Computed values

| crystal | symmetry | method | phonon contribution to the Helmholtz free energy (T = 50 K) [meV atom⁻¹] | phonon contribution to the Helmholtz free energy (T = 100 K) [meV atom⁻¹] | phonon contribution to the Helmholtz free energy (T = 200 K) [meV atom⁻¹] | phonon contribution to the Helmholtz free energy (T = 298 K) [meV atom⁻¹] | phonon contribution to the Helmholtz free energy (T = 600 K) [meV atom⁻¹] | phonon contribution to the Helmholtz free energy (T = 1000 K) [meV atom⁻¹] |
|---|---|---|---|---|---|---|---|---|
| orthorhombic Cs2AgTaS4 | Fddd, orthorhombic | r²SCAN+rVV10 | 28 | 20 | -7 | -45 | -203 | -472 |